r2SCAN meta-GGA gives Os11IrSi12 [P3] (remark: the magnetic order is undecided) a net moment of 0.04 μB per atom.
r2SCAN meta-GGA predicts that Zr2Cr4Zn3N3 [C2/c, #15] has a net moment of 0.00 μB per atom.
r2SCAN meta-GGA predicts that Hf2FeGe [P21/m, #11] has a net moment of 0.00 μB per atom.
r2SCAN meta-GGA predicts that Pd5PtCu4 [P4/mmm, #123] has a net moment of 0.00 μB per atom.
rev-vdW-DF2 gives Fe5Sn4Si [P4/mmm, #123] a net moment of 0.04 μB per atom.
r2SCAN meta-GGA predicts that Zr4Co3Zn [Pmm2] has a net moment of 0.00 μB per atom.
rSCAN predicts that BiNi2F9 [P321] has a net moment of 0.17 μB per atom.
r2SCAN meta-GGA gives Fe4Ti2O9 [Cc, #9] a net moment of 0.00 μB per atom.
PBEsol+SOC gives Fe3AlGe2 [P6/mmm, #191] (alternating spin-up and spin-down (0001) planes) a net moment of 0.00 μB per atom.
rVV10 gives the (101) surface of FePt2 [I4/mmm] (13.2 Å film) a net moment of 1.21 μB per atom.
r2SCAN meta-GGA predicts that TiCo4Al3 [R-3m, #166] has a net moment of 0.00 μB per atom.
DFT (PBEsol) predicts that BaSO4 [Pnma] has a net moment of 0.00 μB per atom.
r2SCAN meta-GGA predicts that CdAl4P4S [I-4, #82] has a net moment of 0.00 μB per atom.
HSE06 hybrid DFT gives δ-MoN [P63mc] a net moment of 0.00 μB per atom.
r2SCAN+rVV10 predicts that MnCu4In [F-43m] (+1% uniaxial strain along [110]) has a net moment of 0.70 μB per atom.
r2SCAN meta-GGA predicts that MgTiPd2Al2 [P-3m1, #164] has a net moment of 0.00 μB per atom.